## cubic FOSb (P2_13, cubic)
DFT (PBE) results
unit-cell volume: 215.8 Å³
number of formula units Z: 4

## hexagonal AlFeLa3S7 (P6_3, hexagonal)
r2SCAN meta-GGA results
cell volume (24 atoms): 547.7 Å³

## orthorhombic HfO4W (Pmc2_1, orthorhombic)
r2SCAN+U results
unit cell volume (Z = 2): 163.1 Å³

## PbSi3C2Ge2 (P3m1)
DFT-LDA results
unit cell volume: 125.8 Å³
number of atoms in the cell: 8

## orthorhombic HfMo2W2Zr (Imm2, orthorhombic)
DFT (PBE) results
cell volume V (12 atoms): 220.8 Å³

## orthorhombic ordered Sn0.5Ge0.5O2 (Cmmm, orthorhombic)
r2SCAN meta-GGA results
unit cell volume: 128.0 Å³
number of atoms in the cell: 12

## trigonal Al3As2InN2 (P3m1, trigonal)
DFT (PBEsol) results
unit cell volume (8 atoms): 138.6 Å³
volume per atom: 17.32 Å³

## cubic Cs2F6KMo (Fm-3m, cubic)
DFT (PBEsol) results
cell volume (40 atoms): 766.4 Å³